Calculated properties

formula; space group; functional; states at the Fermi level [per eV per atom]
silver gold antimonide (Ag2AuSb); I4/mmm; r2SCAN; 0.33
Mg-Ag-In compound Mg3Ag5In; P63/mcm; r2SCAN; 0.24
strontium calcium germanide (SrCaGe3); Cmcm; r2SCAN; 0.32
La-Pt-Bi compound LaPt4Bi; F-43m; r2SCAN; 0.39